DFT results

compound	space group	functional	E_surf [J/m2]
Li₂CdSe₂(101) slab	#137	r²SCAN+rVV10	0.5
HgAl₂SiO₆(10-1) slab	#14	r²SCAN	0.9